Calculated properties

When LaAl₅ (space group P6/mmm) is calculated with r2SCAN, harmonic, the softest optical mode frequency at the Γ point (r2SCAN, negative for an unstable mode) is 95 cm⁻¹, the r2SCAN wavenumber of the highest optical mode at Γ excluding the non-analytical term is 374 cm⁻¹, the r2SCAN minimum phonon frequency ω_min over cell-doubling modes (< 0 if imaginary) is -19 cm⁻¹, the largest-magnitude imaginary frequency in the r2SCAN phonon spectrum (shown as negative, 0 if none) is -19 cm⁻¹ and the phonon cutoff frequency from r2SCAN is 409 cm⁻¹. When a substitutional selenium impurity at the phosphorus site (SeP) in MoFe₂P₁₂ (space group Pbcn) (8d site (0.09, 0.44, 0.36), growth conditions most favorable to the defect) is calculated with r2SCAN with HSE06 band edges (remark: further charges may be stable), the energy of defect formation with the Fermi level at the gap centre is 0.70 eV. When Mg₂NiWO₆ (space group P2₁/c) is calculated with DFT-HSE06, the largest absolute integrated magnetization in any Ni atomic sphere is 1.70 Bohr magnetons. When BaCeO₂(O₂) (space group P4₂/mmc) is calculated with DFT-r2SCAN, the ΔH_f is -2.85 eV/atom. When ScPd₆In₈ (space group R3̄) is calculated with DFT-r2SCAN, the per-atom electron population of the occupied Sc(3d) states is 1.6, the Sc 3d-band center vs. E_F (occupied states) is -2.82 eV, the per-atom electron population of the occupied Pd(4d) states is 9.3, the Pd 4d-band center vs. E_F (occupied states) is -3.58 eV, the per-atom electron population of the occupied In(5s) states is 1.1 and the In 5s-band center vs. E_F (occupied states) is -6.15 eV. We ran DFT-r2SCAN on RbZnBP₂O₈ (space group P1̄) and found that its r2SCAN E_g w/o SOC is 5.75 eV. We ran DFT-r2SCAN on Ag5Sb (space group P-62m) and found that its intensity reflection coefficient at 450 nm is 66 %, its intensity reflection coefficient at 550 nm is 69 %, its intensity reflection coefficient at 633 nm is 64 % and its intensity reflection coefficient at 650 nm is 64 %. We ran DFT-r2SCAN on CaMgZn₄Al₄Ge₄ (space group P3m1) and found that its G is 42 GPa and its modulus of elasticity is 104 GPa. We ran DFT-r2SCAN on a neutral scandium vacancy (VSc) in LaY₂ScIn₄ (space group R3̄m) (periodic cell with 32 atoms) and found that its mean radial shift ⟨Δr⟩ of the defect's first neighbours (negative if inward) is -0.047 Å and its maximum host-atom displacement is 0.086 Å. When CaAg₂SiSe₄ (space group I222) is calculated with r2SCAN+rVV10 and r2SCAN, the elastic tensor component C44 is 10.8 GPa, the elastic tensor component C55 is 13.1 GPa and the elastic tensor component C66 is 12.4 GPa. When CaPO₃ (space group P2₁/c) is calculated with DFT-r2SCAN, the root-mean-square displacement of calcium atoms along a at 298 K is 0.086 Å, the r.m.s. amplitude of vibration of calcium parallel to the b axis at 298 K is 0.110 Å, the 298 K rms displacement ⟨u_c²⟩^(1/2) of calcium atoms is 0.098 Å, the root-mean-square displacement of phosphorus atoms along a at 298 K is 0.078 Å, the r.m.s. amplitude of vibration of phosphorus parallel to the b axis at 298 K is 0.106 Å and the 298 K rms displacement ⟨u_c²⟩^(1/2) of phosphorus atoms is 0.088 Å. We ran HSE06 with spin–orbit coupling on In₂GeS₄ (space group C2/m) and found that its ratio of electrical conductivity to relaxation time at 600 K without doping is 0.00016 ×10¹⁸ per Ω m s and its ratio of electrical conductivity to relaxation time at 900 K without doping is 0.012 ×10¹⁸ per Ω m s. We ran DFT-r2SCAN on A15 Mo₃Ge and found that its ρ_calc is 9.96 g/cm^3, its signed distance to the hull of all other phases (positive above) is -85 meV/atom, its E_coh is 5.35 eV/atom and its N(E_F) is 0.46 per eV per atom. Experimentally, it has a density of 9.97 g/cm³ (β-W type, X-ray density). When AgInBi(100) surface (space group Immm) (d_slab = 8.3 Å) is calculated with DFT-PBEsol, the surface energy is 0.68 J/m^2. We ran DFT-r2SCAN on C15 TaV₂ and found that its real relative permittivity (n² − k²) at 633 nm is 5.7 and its optical dielectric constant (imaginary part, 633 nm) is 44. We ran DFT-r2SCAN on Cu₂InBS₄ (space group I4̄) (remark: signs depend on the cell's orientation) and found that its piezoelectric coefficient e14 is -0.28 C/m², its piezoelectric coefficient e15 is -0.06 C/m², its piezoelectric coefficient e31 is -0.09 C/m² and its piezoelectric coefficient e36 is -0.15 C/m².